Crystal	Space group	Method	Remark	Result
Al3AsGaP2Sb	#25	PBEsol	-	cell volume V 183.9 Å³; number of formula units Z 1; volume per atom 22.98 Å³
Ca47CrO16Sn16	#139	r2SCAN	-	cell volume V (160 atoms) 3552 Å³
Ga4O4Si	#82	GFN1-xTB (tight binding)	-	cell volume V 313.4 Å³; number of formula units Z 2; volume per atom 17.41 Å³
Bi2HfSb4Sr	#123	PBEsol	-	cell volume V (8 atoms) 217.3 Å³; volume per atom 27.17 Å³
ZrSiO4 (zirconium(IV) silicate)	#216	r2SCAN	-	cell volume V (Z = 4) 559.8 Å³
NbO4Rh	#12	r2SCAN	-	cell volume V (Z = 6) 403.9 Å³; volume per atom 11.22 Å³
AlO6OsSr2	#225	r2SCAN	-	cell volume V 461.2 Å³; number of formula units Z 4
HfSi4Ti	#12	HISS	-	cell volume V 177.2 Å³; number of formula units Z 2
AsCsZn	#194	PET-OMAD-S (machine-learned potential)	-	cell volume V 179.0 Å³; number of formula units Z 2; volume per atom 29.83 Å³
C2N7Na5	#8	r2SCAN+rVV10	-	cell volume V (28 atoms) 377.4 Å³; volume per atom 13.48 Å³
Cu6GaZn8	#148	r2SCAN	-	cell volume V (hexagonal axes) 638.1 Å³; number of formula units Z 3
O6SnZr2	#162	B3LYP	-	cell volume V 113.1 Å³; number of atoms in the cell 9
IrMgO6Pb2	#225	PBE	-	cell volume V 512.3 Å³; number of atoms in the cell 40
As2Fe3SiTi3	#189	r2SCAN	-	cell volume V 122.9 Å³; number of formula units Z 1
Ag2Li4PoTe2	#164	r2SCAN+D4	-	cell volume V 215.0 Å³; number of formula units Z 1; volume per atom 23.89 Å³
As3BiIr4S4	#146	HSE06	-	cell volume V (hexagonal axes, 36 atoms) 610.6 Å³; volume per atom 16.96 Å³
O3PtSe	#12	HSE06+D3	-	cell volume V 291.6 Å³; number of formula units Z 4; volume per atom 14.58 Å³
Cd10SSe9	#8	SevenNet-0 (machine-learned potential)	-	cell volume V 1183 Å³; number of atoms in the cell 40
MoN4Ta2W	#8	PBEsol	-	cell volume V 196.2 Å³; number of atoms in the cell 16; volume per atom 12.26 Å³
Ag2AuTe2	#12	PET-MAD-S 1.6 (machine-learned potential)	-	cell volume V (20 atoms) 495.9 Å³
C2Ge7Sn	#119	r2SCAN	-	cell volume V 383.1 Å³; number of atoms in the cell 20
Co2SnY2	#10	PET-OMat-S (machine-learned potential)	-	cell volume V 102.0 Å³; number of atoms in the cell 5
AsCsH	#2	HSE06	-	cell volume V (6 atoms) 183.3 Å³; volume per atom 30.54 Å³
In2Te5 (diindium pentatelluride)	#12	r2SCAN+rVV10	-	cell volume V 485.4 Å³; number of formula units Z 2
AsAuF6	#15	r2SCAN	-	cell volume V 468.8 Å³; number of formula units Z 4
RhAl3	Pm-3m	revTPSS	-	cell volume V (4 atoms) 56.93 Å³
vanadium(IV) oxide(R)	-	PET-OMat-S (machine-learned potential)	doubtful: it relaxed to a cell whose proportions differ from the given one's by over 8%	cell volume V 61.83 Å³; number of formula units Z 2
CsCl-type HgLi	-	r2SCAN	-	cell volume V 35.86 Å³; number of atoms in the cell 2; volume per atom 17.93 Å³
Ba2CuO3	#71	MACE-MPA-0 (machine-learned potential)	-	cell volume V (Z = 2) 210.2 Å³
Ge2Sn3	#74	SOGGA	-	cell volume V 589.2 Å³; number of formula units Z 4
AlAs4Ga3	#221	SCAN	-	cell volume V 149.2 Å³; number of formula units Z 1
CdHg4SSe3Te	#20	HSEsol	-	cell volume V 1144 Å³; number of formula units Z 4